DFT results

## Ag2In2SeS3 (space group C2), In on Ag's site
r2SCAN+rVV10 with HSE06 band edges results
remark: further charges may be stable
(2+/0) charge transition level above the VBM: 1.24 eV
(2+/0) charge transition level below the CBM: 0.11 eV

## β-CK2O3, hydrogen in an interstitial position (H_{i})
hybrid DFT (HSE06) results
(1+/1-) charge transition level above the VBM: 3.57 eV
(1+/1-) charge transition level below the CBM: 2.22 eV

## Ag2Al2SeS3 (space group C2), Sr on Ag's site
r2SCAN with HSE06 band edges results
(1+/0) charge transition level above the VBM: 2.86 eV
donor ionization energy (1+/0): 0.05 eV

## 1:2 ordered perovskite Ba3MgNb2O9, terbium-on-barium substitution (Tb_{Ba}), 1a position with (x, y, z) = (0, 0, 0)
r2SCAN with HSE06 band edges results
remark: further charges may be stable; 4f levels left out
(1+/0) charge transition level above the VBM: 3.82 eV

## NdGa3(BO3)4 (space group R32), O vacancy, site 18f at 0.03 0.22 0.19
hybrid DFT (HSE06) results
remark: 4f levels left out
(2+/0) charge transition level above the VBM: 3.85 eV
(2+/0) charge transition level below the CBM: 2.79 eV
(0/2-) charge transition level above the VBM: 5.22 eV
(0/2-) charge transition level below the CBM: 1.42 eV

## Bi6O15P2Zn (space group C2), chlorine-on-oxygen substitution (Cl_{O}), Wyckoff position 4c at (0.07, 0.91, 0.71)
r2SCAN with HSE06 band edges results
remark: further charges may be stable
(1+/0) charge transition level above the VBM: 3.13 eV
donor ionization energy (1+/0): 0.92 eV

## IrO9V3 (space group C2/c), hydrogen in an interstitial position (H_{i})
DD-RSH-CAM results
(1+/0) charge transition level above the VBM: 0.15 eV
donor ionization energy (1+/0): 2.32 eV

## Ga2S2Te (space group Cc), antisite sulfur on the gallium sublattice (S_{Ga}), 4a position with (x, y, z) = (0, 0.07, 0)
r2SCAN+rVV10 with HSE06 band edges results
(2-/3-) charge transition level above the VBM: 1.94 eV
(2-/3-) charge transition level below the CBM: 0.59 eV

## O3ScY (space group Ibca), chlorine-on-oxygen substitution (Cl_{O}), Wyckoff position 16f (0.12, 0.11, 0.16)
hybrid DFT (HSE06) results
(1+/0) charge transition level above the VBM: 4.84 eV
donor ionization energy (1+/0): 0.80 eV
acceptor ionization energy (0/1-): 5.26 eV
(0/1-) charge transition level below the CBM: 0.37 eV

## BeHgSe2 (space group I-42d), antisite selenium on the mercury sublattice (Se_{Hg})
hybrid DFT (HSE06) results
remark: further charges may be stable
(2+/1+) charge transition level above the VBM: 0.05 eV
(2+/1+) charge transition level below the CBM: 1.81 eV
(1+/0) charge transition level above the VBM: 0.40 eV
donor ionization energy (1+/0): 1.46 eV
(0/2-) charge transition level above the VBM: 1.62 eV
(0/2-) charge transition level below the CBM: 0.24 eV

## ErNaS2 (space group R-3m), sulfur-site vacancy (V_{S})
r2SCAN with HSE06 band edges results
remark: further charges may be stable; 4f levels left out
(2+/1+) charge transition level above the VBM: 1.93 eV
(2+/1+) charge transition level below the CBM: 1.33 eV
(1+/0) charge transition level above the VBM: 2.80 eV
donor ionization energy (1+/0): 0.45 eV

## CsF4Sb (space group Pbam), hydrogen in an interstitial position (H_{i})
hybrid DFT (HSE06) results
(1+/1-) charge transition level above the VBM: 3.39 eV
(1+/1-) charge transition level below the CBM: 2.45 eV

## hexagonal La2O3, nitrogen-on-oxygen substitution paired with a lanthanum-site vacancy (N_{O}–V_{La})
hybrid DFT (HSE06) results
remark: N_O–v_La(+4) may not be converged
(4+/2+) charge transition level above the VBM: 1.63 eV
(4+/2+) charge transition level below the CBM: 3.68 eV

## Ba3SrO4 (space group Cmmm), O vacancy, site 4i at 0 0.26 0
hybrid DFT (HSE06) results
remark: further charges may be stable
(2+/1+) charge transition level above the VBM: 2.33 eV
(2+/1+) charge transition level below the CBM: 1.07 eV

## CsAgO (space group #139), silver-site samarium
hybrid DFT (HSE06) results
remark: further charges may be stable; 4f levels left out
(2+/1+) charge transition level above the VBM: 1.38 eV
(2+/1+) charge transition level below the CBM: 1.37 eV
(1+/0) charge transition level above the VBM: 2.30 eV
donor ionization energy (1+/0): 0.45 eV

## CaHfO7Ti2 (space group P-1), niobium-on-hafnium substitution (Nb_{Hf}), 2i Wyckoff site with reduced coordinates (0.5, 0.76, 0.97)
hybrid DFT (HSE06) results
(1+/0) charge transition level above the VBM: 3.85 eV
donor ionization energy (1+/0): 0.78 eV

## Bi2SSe2 (space group Pnma), antisite sulfur on the bismuth sublattice (S_{Bi}), Wyckoff position 4c at (0.01, 0.25, 0.17)
DD-RSH-CAM results
(1+/1-) charge transition level above the VBM: 0.62 eV
(1+/1-) charge transition level below the CBM: 0.85 eV

## gamma-O2Te (space group P2_12_12_1), iron-on-tellurium substitution (Fe_{Te})
r2SCAN with HSE06 band edges results
(1-/2-) charge transition level above the VBM: 2.92 eV
(1-/2-) charge transition level below the CBM: 1.33 eV
(2-/4-) charge transition level above the VBM: 3.80 eV
(2-/4-) charge transition level below the CBM: 0.44 eV

## AsInSe3 (space group Cmc2_1), antisite selenium on the indium sublattice (Se_{In})
DD-RSH-CAM results
remark: further charges may be stable
(1+/1-) charge transition level above the VBM: 0.68 eV
(1+/1-) charge transition level below the CBM: 0.57 eV

## open-framework Si (Si24), silicon self-interstitial (Si_{i})
r2SCAN with HSE06 band edges results
(1+/0) charge transition level above the VBM: 0.44 eV
donor ionization energy (1+/0): 0.60 eV
acceptor ionization energy (0/1-): 1.01 eV
(0/1-) charge transition level below the CBM: 0.03 eV

## MgTe2O5 (space group Pbcn), Cl on O's site, site 8d at 0.19 0.21 0.18
hybrid DFT (HSE06) results
(1+/1-) charge transition level above the VBM: 2.14 eV
(1+/1-) charge transition level below the CBM: 1.22 eV

## HfZrO4 (space group Pc), Mg on Hf's site next to Si on Hf's site, an ordered alloy
hybrid DFT (HSE06) results
remark: the host may rearrange around Mg_Hf–Si_Hf(+1); a lower state of Mg_Hf–Si_Hf(+1) may be missing; the host may rearrange around Mg_Hf–Si_Hf(0)
(1+/0) charge transition level above the VBM: 0.72 eV
donor ionization energy (1+/0): 4.86 eV

## Ag4Ge2HgS7 (space group Cc), strontium-on-silver substitution (Sr_{Ag}), 4a position with (x, y, z) = (0, 0.11, 0)
hybrid DFT (HSE06) results
(1+/0) charge transition level above the VBM: 1.61 eV
donor ionization energy (1+/0): 0.01 eV

## hexagonal Li3P (space group P63/mmc), Zn on Li's site, site 2b at 0 0 0.25
DD-RSH-CAM results
(1+/0) charge transition level above the VBM: 1.65 eV
donor ionization energy (1+/0): 0.04 eV

## CuAu-I ordered In0.5Ga0.5As (space group P-4m2), tellurium-on-arsenic substitution paired with an arsenic-site vacancy (Te_{As}–V_{As}), alloy with ordered site occupancy
DFT (r2SCAN) results
(2+/0) charge transition level above the VBM: 0.35 eV

## F2OPt (space group Pca2_1), nickel-on-platinum substitution (Ni_{Pt})
r2SCAN+rVV10 with HSE06 band edges results
remark: further charges may be stable
acceptor ionization energy (0/1-): 1.08 eV
(0/1-) charge transition level below the CBM: 1.34 eV
(1-/2-) charge transition level above the VBM: 2.21 eV
(1-/2-) charge transition level below the CBM: 0.20 eV

## tetragonal O2Zr, oxygen-site vacancy (V_{O})
DD-RSH-CAM results
remark: further charges may be stable
(2+/0) charge transition level above the VBM: 5.09 eV
(2+/0) charge transition level below the CBM: 1.57 eV

## beta-Ga2O3 (space group C2/m), titanium-on-gallium substitution paired with an oxygen-site vacancy (Ti_{Ga}–V_{O})
PBE0 results
(3+/1+) charge transition level above the VBM: 2.96 eV
(1+/0) charge transition level above the VBM: 3.70 eV

## As4CdIn4S (space group R3m), tin-on-indium substitution (Sn_{In}), 3a position with (x, y, z) = (0, 0, 0.6)
r2SCAN+rVV10 with HSE06 band edges results
remark: Its formation energy is below zero at every Fermi level, so either the crystal takes up this defect in bulk, or a competing phase that would limit it isn't listed
(1+/0) charge transition level above the VBM: 0.47 eV
donor ionization energy (1+/0): 0.00 eV

## CsTaB2O6 (space group Pmn21), interstitial O
r2SCAN with HSE06 band edges results
(2+/1+) charge transition level above the VBM: 0.63 eV
(2+/1+) charge transition level below the CBM: 4.31 eV
(1+/0) charge transition level above the VBM: 1.51 eV
donor ionization energy (1+/0): 3.42 eV
(0/2-) charge transition level above the VBM: 2.10 eV
(0/2-) charge transition level below the CBM: 2.83 eV

## cubic AlN (space group F-43m), magnesium-on-aluminum substitution (Mg_{Al})
hybrid DFT (HSE06) results
remark: further charges may be stable
acceptor ionization energy (0/1-): 0.91 eV
(0/1-) charge transition level below the CBM: 3.65 eV
measured: AlN (wurtzite, P63mc): defect level above the valence band = 510 meV (for Mg, acceptor activation energy), defect level above the valence band = 0.51 eV (for Mg, acceptor)

## Ca3O6W (space group R-3), oxygen-site vacancy (V_{O}), Wyckoff position 18f (0.03, 0.19, 0.4)
r2SCAN with HSE06 band edges results
remark: further charges may be stable
(2+/1+) charge transition level above the VBM: 3.36 eV
(2+/1+) charge transition level below the CBM: 1.52 eV
(1+/0) charge transition level above the VBM: 4.11 eV
donor ionization energy (1+/0): 0.76 eV